First-principles data

Compound; Symmetry; System; Method; Remark; Result
lead dioxide; C2/m, no. 12; +2% uniaxial deformation along [010]; rev-vdW-DF2; -; density of states within about 0.2 eV of the Fermi level 0.154 states/eV per atom
Ba4SnSb; I4_1/amd, no. 141; -; r2SCAN; -; net moment 0.16 μB/atom
film of TiO2(112) (I4_1/amd) on Sb2S3(100); -; -; r2SCAN+rVV10; -; "work of separation 0.238 J/m²; shortest distance across 2.52 Å; interface dipole 0.379 eV"
non-crystalline (Al2O3)0.73(Nb2O5)0.27; -; -; r2SCAN+rVV10; "a learned potential made the glass; this method failed its lab check; its conductivities tend to be low"; Allen-Feldman thermal conductivity (600 K) 1.40 W/(m K)
ordered Ba0.875Ca0.125O; P-6m2, no. 187; -; PBEsol+D3(BJ); doubtful: it includes the strain energy of another functional's geometry; energy of mixing from BaO and CaO in the P63/mmc structure 45.91 meV/atom
YCo3Ga2; Cmmm, no. 65; -; r2SCAN; -; "mean Bader charge (Y) 1.70 e; mean Bader charge (Co) -0.43 e; mean Bader charge (Ga) -0.21 e"
TmYO2(OH)2; Pm, no. 6; -; r2SCAN; -; "hole mass (along a) 0.88 m_e; hole mass (along b) 1.4 m_e; hole mass (normal to the ab plane) 19 m_e"
BiTa2O6F; Imma, no. 74; -; r2SCAN; -; volume 14.3 Å³/atom